Ca2SnS4 [Pnma] | r2SCAN+rVV10 | conventional cell volume: 738.6 Å³ | number of formula units Z: 4 | volume per atom: 26.38 Å³
MgSc2N [P63/mmc] | PET-OMat-S (machine-learned potential) | conventional cell volume: 143.2 Å³ | number of atoms in the cell: 8 | volume per atom: 17.90 Å³
Mo2PtRh [Cmmm] | SCAN | conventional cell volume: 116.4 Å³ | number of atoms in the cell: 8
Mg₂HgIn₂Bi [Pm] | DFT (LDA) | conventional cell volume (Z = 2): 279.5 Å³
NaAuUS₃ [Cmcm] | DFT-r2SCAN | conventional cell volume: 578.2 Å³ | number of atoms in the cell: 24
Zn₂TiSnO₆ [R3] | PET-MAD-S 1.6 (machine-learned potential) | conventional cell volume (hexagonal axes): 322.0 Å³ | number of formula units Z: 3
FeSi [P6/mmm] | DFT-PBEsol | conventional cell volume (6 atoms): 76.52 Å³
Sc3Pt2 [P-3m1] | PET-MAD-S 1.6 (machine-learned potential) | conventional cell volume (5 atoms): 101.5 Å³